Within r2SCAN, Ti₆PdSb₂ in P-62m, #189 is found to have a total DOS at the Fermi energy calculated with SOC of 0.78 per eV per atom.
Within r2SCAN+rVV10, RbCuTeSe₃ in P2₁/m, #11 is found to have a total DOS at the Fermi energy calculated with SOC of 0.14 per eV per atom.
Zr₅GaSb₃ in P6₃/mcm, #193 was studied in r2SCAN, where its total DOS at the Fermi energy calculated with SOC equals 0.36 per eV per atom.
Ba6IrCu2 in Pnnm was studied in r2SCAN, where its total DOS at the Fermi energy calculated with SOC equals 0.54 per eV per atom.
Within r2SCAN, Ag₃Au₄In₂ in C2/m, #12 is found to have a total DOS at the Fermi energy calculated with SOC of 0.30 per eV per atom.
NaCu₂SnF₈ in Cmmm, #65 was studied in r2SCAN, where its total DOS at the Fermi energy calculated with SOC equals 0.31 per eV per atom.
PtCu₅ in C2/m, #12 was studied in r2SCAN, where its total DOS at the Fermi energy calculated with SOC equals 0.31 per eV per atom and its cohesive energy per atom with spin-orbit coupling (SOC) equals 4.20 eV/atom.
Within r2SCAN, Mg₇Ga₅Sn in Imm2, #44 is found to have a total DOS at the Fermi energy calculated with SOC of 0.40 per eV per atom.